When SrCa8As6 [R-3] is calculated with r²SCAN+rVV10, the main component Vzz of the EFG tensor at Sr is 1.40 ×10²¹ V/m², the EFG asymmetry (Sr) is 0.00, the abs(CQ) for Sr is 10.3 MHz, the highest NQR transition frequency for Sr is 1.72 MHz, the main component Vzz of the EFG tensor at As is 2.37 ×10²¹ V/m² and the EFG asymmetry (As) is 0.90. When SrCaU2O8 [R-3m] is calculated with r2SCAN meta-GGA, the main component Vzz of the EFG tensor at Sr is -2.17 ×10²¹ V/m², the EFG asymmetry (Sr) is 0.00, the abs(CQ) for Sr is 16.0 MHz, the highest NQR transition frequency for Sr is 2.66 MHz, the main component Vzz of the EFG tensor at Ca is -1.41 ×10²¹ V/m² and the EFG asymmetry (Ca) is 0.00. When Ti2Ni2Sn [P4/mbm] is calculated with r2SCAN meta-GGA, the main component Vzz of the EFG tensor at Ti is 3.99 ×10²¹ V/m², the EFG asymmetry (Ti) is 0.50, the abs(CQ) for Ti is 23.8 MHz, the highest NQR transition frequency for Ti is 4.97 MHz, the main component Vzz of the EFG tensor at Ni is -2.89 ×10²¹ V/m² and the EFG asymmetry (Ni) is 0.01. When PbCeV2O8 [I-4m2] is calculated with r2SCAN meta-GGA, the main component Vzz of the EFG tensor at Pb is 5.08 ×10²¹ V/m², the EFG asymmetry (Pb) is 0.00, the main component Vzz of the EFG tensor at Ce is -3.92 ×10²¹ V/m² and the EFG asymmetry (Ce) is 0.00.